DFT results

Sn2NaTlI6 (P4/mmm, tetragonal) was studied in PBEsol, where its cell volume V equals 453.6 Å³, its number of atoms in the cell equals 10 and its volume per atom equals 45.36 Å³.
Within HSE06, BeB2O4 (Pna2_1, orthorhombic) is found to have a cell volume V of 195.4 Å³ and a number of formula units Z of 4.
Sn4PbSe5 (C2/m, monoclinic) was studied in PET-MAD-S 1.6 (machine-learned potential), where its cell volume V (Z = 2) equals 557.3 Å³.
Within r²SCAN50, ZnAu2GeS4 (I-42m, tetragonal) is found to have a cell volume V (Z = 2) of 334.6 Å³.
Within r²SCAN, Pd6TaHf (P6_3/mmc, hexagonal) is found to have a cell volume V of 247.8 Å³ and a number of atoms in the cell of 16.
Within MS1, ordered Mg0.25Zn0.75S (P3m1, trigonal) is found to have a cell volume V (8 atoms) of 164.6 Å³.
Within PBE, Ag2Li (P-3m1, trigonal) is found to have a cell volume V of 50.81 Å³ and a number of formula units Z of 1.
MoHfO5 (Pmc2_1, orthorhombic) was studied in PBEsol, where its cell volume V equals 243.8 Å³ and its number of atoms in the cell equals 14.
Within HSE06, LaSbO2Te (I4mm, tetragonal) is found to have a cell volume V of 200.6 Å³ and a number of formula units Z of 2.
Cu3ZnRe6AsTe3S7 (R3c) was studied in r²SCAN, where its cell volume V (hexagonal axes, Z = 6) equals 2850 Å³ and its volume per atom equals 22.62 Å³.
Within EAM (force field), Al3Ag3Cu (R3, rhombohedral) is found to have a cell volume V (hexagonal axes, 21 atoms) of 339.0 Å³.
Bi3GeVMoO12 (P2) was studied in r²SCAN, where its cell volume V equals 240.5 Å³ and its number of atoms in the cell equals 18.